compound	space group	case	method	remark	result
La2Ir3Al5	#72	-	r²SCAN	-	shear modulus 50 GPa; Young's modulus 132 GPa
CsYCdBr6	P312	-	r2SCAN+rVV10 shifted to the HSE06 gap	-	onset of direct absorption at 1 per μm 4.77 eV; computed onset above band gap 0.11 eV; onset of direct absorption at 10 per μm 5.12 eV; direct absorption at 589 nm 0.00 per μm; efficiency of an ideal solar cell 0.5 μm thick by direct absorption 0.0 %
BaIr2Ga5	#71	under +4.5% shear between [001] and [100]	r²SCAN	-	density of states within about 0.2 eV of the Fermi level 0.395 states/eV per atom; energy relative to the unstrained cell 3.371 meV/atom; shear stress 1.177 GPa
amorphous Al30Si30Mg26P14 oxide	-	-	r2SCAN+rVV10	a learned potential made the glass	mean Born charge (Al) 2.74 e; mean Born charge (Mg) 2.08 e; mean Born charge (O) -1.66 e; mean Born charge (P) 3.41 e; mean Born charge (Si) 3.09 e
kesterite Cu2ZnSnS4	-	Au_Sn defect, substitution level 1/4	HSE06	-	computed widest gap near the Fermi level 0.855 eV; computed gap between filled and empty levels 0.000 eV
matlockite-type YOCl(100)	-	slab thickness = 9.7 Å	LAK	-	surface electron affinity 1.47 eV
SrMg2Ga4	#71	-	r²SCAN	-	unscreened plasma energy of free electrons 4.94 eV; least unscreened plasma energy over polarisations 4.02 eV; lowest plasmon 12.47 eV; sunlight absorbed by an opaque piece 44 %; daylight through a 10 nm film 23 %; width of hyperbolic range 0.00 eV
Au5Ge2	#15	-	r²SCAN	-	field gradient Vzz (Ge) 5.23 ×10²¹ V/m²; field gradient's asymmetry (Ge) 0.20; quadrupole coupling size (Ge) 24.8 MHz; highest NQR line (Ge) 4.12 MHz
La3Rh4Pb13	Pm-3n	-	r²SCAN	-	volume 25.9 Å³ per atom
U4P3Se	#47	-	r²SCAN	-	states at Fermi level with spin-orbit coupling 0.70 per eV per atom
SrSnF6	R-3	-	r²SCAN	-	mean electron mass 0.70 electron masses
LaNiAgSn2	P4/nmm	-	r²SCAN	-	colour CIELAB (L*) 74; colour CIELAB (a*) -2; colour CIELAB (b*) 6; colour CIELAB (C*) 6